Calculated properties

Formula, Symmetry, System, Method, Remark, (S²σ/τ)_max at T = 300 K [×10¹⁰ W/(m K² s)], (S²σ/τ)_max at T = 600 K [×10¹⁰ W/(m K² s)], (S²σ/τ)_max at T = 900 K [×10¹⁰ W/(m K² s)]
AgVTeO₆, No. 163, conduction-band electrons, r2SCAN + spin-orbit coupling, "The undoped crystal's own electrons and holes change the coefficient by 10 μV/K or more up to 10¹⁹ per cm³ at 300 K, up to 10²⁰ at 600 K and up to 10²⁰ at 900 K, and the second set's often at heavier doping and lower temperature too. Those values hang on the gap, and on giving electrons and holes the same relaxation time. r2SCAN usually makes a gap too narrow. HSE06 gives these bands a gap of 1.08 eV", 7.3, 14, 15